Computed values

pyrite-type CuTe2 / r²SCAN / modulus of rigidity (G): 22.4 GPa / elastic modulus: 59.0 GPa / Poisson's coefficient ν: 0.32 / D_calc: 7.24 g/cm³ / bulk modulus B: 54.7 GPa / elastic anisotropy (universal index): 0.27
CuNiSbS3 (P212121) / r²SCAN with spin–orbit coupling (remark: The undoped crystal's own electrons and holes change the coefficient by 10 μV/K or more up to 10¹⁹ per cm³ at 600 K and up to 10²⁰ at 900 K, and the second set's often at heavier doping and lower temperature too. Those values hang on the gap, and on giving electrons and holes the same relaxation time. r2SCAN usually makes a gap too narrow) / a-axis Seebeck coefficient α_a (undoped, T = 300 K): 148 μV K⁻¹ / a-axis Seebeck coefficient α_a (undoped, T = 600 K): 134 μV K⁻¹ / a-axis Seebeck coefficient α_a (undoped, T = 900 K): 115 μV K⁻¹ / thermoelectric power of the undoped crystal parallel to the b axis at room temperature: -273 μV K⁻¹ / thermoelectric power of the undoped crystal parallel to the b axis at 600 K: 42 μV K⁻¹ / thermoelectric power of the undoped crystal parallel to the b axis at 900 K: 73 μV K⁻¹
monoclinic Hg3 S2 Te1 (Cc, no. 9) / r²SCAN with spin–orbit coupling (remark: The undoped crystal's own electrons and holes change the coefficient by 10 μV/K or more up to 10¹⁹ per cm³ at 300 K, up to 10²⁰ at 600 K and up to 10²⁰ at 900 K, and the second set's often at heavier doping and lower temperature too. Those values, of which some even have their sign reversed, hang on the gap, and on giving electrons and holes the same relaxation time. r2SCAN usually makes a gap too narrow) / intrinsic thermopower along the most conductive direction at room temperature: -41 μV K⁻¹ / intrinsic thermopower along the most conductive direction at 600 K: -35 μV K⁻¹ / intrinsic thermopower along the most conductive direction at 900 K: -31 μV K⁻¹ / intrinsic Seebeck coefficient along the second most conductive axis at room temperature: -90 μV K⁻¹ / intrinsic Seebeck coefficient along the second most conductive axis at 600 K: -70 μV K⁻¹ / intrinsic Seebeck coefficient along the second most conductive axis at 900 K: -60 μV K⁻¹
monoclinic Cl2 La2 O7 Ta2 (C2/m, no. 12) / G₀W₀@r²SCAN / calculated G₀W₀ gap: 4.96 eV
orthorhombic Cl1 Cr1 O1 (Pmmn, no. 59) / r²SCAN+U+rVV10 / net moment μ_net of the free-standing layer: 3 μB per formula unit / vertical distance between the top and bottom atoms of a layer: 5.07 Å / layer strain upon isolation from the bulk: 0.0 % / layer-to-layer distance in the crystal: 7.71 Å / minimum interlayer atom–atom distance: 3.64 Å
Rh2Co (C2/m) / PBEsol / volume per atom: 13 Å^3/atom
tetragonal Al1 H8 N4 Rb1 (P4/n, no. 85) / r²SCAN+rVV10 and r²SCAN / frequency of the most intense IR-active phonon: 3545 cm-1 / integrated IR intensity (strongest peak): 576 km/mol / sum of infrared (IR) band intensities: 4003 km/mol / highest polar LO phonon frequency: 3551 cm-1
cubic BaMoO3 / r²SCAN / volume per atom: 13 Å^3/atom
rhombohedral Hf1 Sb2 Sr1 (0001) surface (R-3m, no. 166), a half layer of Sr termination above Sb / r²SCAN+rVV10 / out-of-plane displacement of outer strontium atoms (positive away from the slab centre): -0.38 Å
tetragonal Co1 Fe1 Si2 Sr1 (I-4m2, no. 119) / PBEsol / lowest zone-centre optic mode frequency (negative when imaginary): 159.0 cm-1
monoclinic Ag1 Mn1 O2 (C2/m, no. 12), calculated at 600 K / r²SCAN+U / third-order force as a percentage of the second-order force for classical thermal displacements: 25 / percent 4-phonon contribution to τ⁻¹ of heat-carrying phonons: 21 / percentage of κ_lat carried by phonon coherences: 2
orthorhombic Ca2 O4 Pt1 (Pbca, no. 61) / r²SCAN shifted to the HSE06 gap / calculated optical absorption onset relative to E_g: 0.20 eV / photon energy hν at the 10 per micron onset of direct absorption: 3.19 eV / direct optical absorption coefficient α at λ = 589 nm: 0.00 per μm / ideal solar cell efficiency for a 0.5 μm thick absorber with direct absorption only: 9.6 %
cubic Ir1 Rh1 Y2 (Fm-3m, no. 225) / r²SCAN / incompressibility: 129 GPa
tetragonal As1 Cs1 O4 Rb2 (I-42m, no. 121) / optB88-vdW (remark: doubtful) / harmonic mean of the directional hole effective masses: 3.807 m_e
triclinic C16H24N2NiO14S2 (P-1, no. 2) / r²SCAN+rVV10 / ⟨q_Bader⟩(N): 0.28 e / ⟨q_Bader⟩(H): 0.37 e / ⟨q_Bader⟩(Ni): 1.38 e / ⟨q_Bader⟩(C): 0.21 e / ⟨q_Bader⟩(O): -1.05 e / ⟨q_Bader⟩(S): 0.19 e
monoclinic Ge1 K1 O5 U1 (C2/c, no. 15) / r²SCAN+U / energy above the ground-state hull: 5 meV atom⁻¹ / D_calc: 5.61 g/cm³